Simulation summary

Task: estimate the OFR2 result for rhombohedral Mo₃MnSe₈ [R3̄m] (remark: another spin order may be lower).
Answer: net moment per formula unit 1.88 μB

Q: What does r2SCAN+rVV10 give for monoclinic ZrTaS₄ [P2/m]?
A: The total magnetic moment is 0.00 μB per formula unit.

Task: estimate the DFT (r2SCAN) result for Heusler Ni2FeSi [Fm-3m] (remark: other calculations of this phase find no net moment).
Answer: total moment μ_tot 3.46 μB per formula unit

Task: estimate the DFT (r2SCAN) result for monoclinic ScFe₂Al₂O₇ [C2/c] (remark: another spin order may be lower).
Answer: total magnetic moment 9.0 μB per formula unit

Q: What does DFT (r2SCAN) give for CoRhAs [Pnma]?
A: The magnetic moment per formula unit is 0.83 μB.

Q: What does DFT (r2SCAN) give for AuCu3-type ScPd₃?
A: The total magnetic moment per formula unit is 0.00 μB.

Q: What does rev-vdW-DF2 give for Bi5Zr5Se16 [Cm]?
A: The net moment is 0.00 μB/formula unit.

Task: estimate the r2SCAN+rVV10 result for AuBi2 [Pa-3].
Answer: total magnetic moment 0.00 μB/formula unit

Task: estimate the LDA (VWN) result for trigonal Cr₂Fe [P3̄m1] (remark: another spin order may be lower).
Answer: total spin moment 1.94 μB/formula unit

Q: What does r2SCAN+rVV10 give for BaAgP [P63/mmc]?
A: The M_tot per f.u. is 0.00 Bohr magnetons.

Task: estimate the r2SCAN+U result for cubic Bi₂Co₂O₇ [Fd3̄m].
Answer: magnetic moment 1.96 μB/formula unit

Task: estimate the DFT (PBE) result for half-Heusler zirconium nickel tin.
Answer: magnetic moment 0.00 μB/formula unit